First-principles data

PBEsol gives rhombohedral Mo$_2$CSi (R$\bar{3}$m) a unit cell volume (hexagonal axes) of 152.0 Å³ and a number of atoms in the cell of 12.
r2SCAN+rVV10 gives orthorhombic Li$_2$Te·2H$_2$O (Cmmm) a unit cell volume (Z = 2) of 226.6 Å³.